{"formula": "cubic TmNi4In", "sg": "F-43m", "xc": "r²SCAN", "superconducting Tc at mu* = 0.10 in the absence of 4f moments [K]": 0.00, "superconducting Tc at mu* = 0.16 in the absence of 4f moments [K]": 0.00}